Calculated properties

| Formula | Symmetry | Theory | Result |
|---|---|---|---|
| rhombohedral AgSbS₃ | R3̄ | r2SCAN+rVV10 shifted to the HSE06 gap | refractive index at 589 nm (across c) 3.81; refractive index at 589 nm (along c) 3.40 |
| orthorhombic AgHg₂O₂(NO₃) | Pnma | r2SCAN+rVV10 shifted to the HSE06 gap | refractive index at 589 nm (along a) 2.22; refractive index at 589 nm (along b) 2.40; refractive index at 589 nm (along c) 2.21 |
| trigonal Rb₂Fe₄O₇ | P3̄1m | r2SCAN+U shifted to the HSE06 gap | refractive index at 589 nm (across c) 2.20; refractive index at 589 nm (along c) 2.13 |
| monoclinic NaUI₆ | C2 | r2SCAN+U shifted to the HSE06 gap | refractive index at 589 nm (at 41° from a) 2.01; refractive index at 589 nm (along b) 2.20; refractive index at 589 nm (at 21° from c) 2.42 |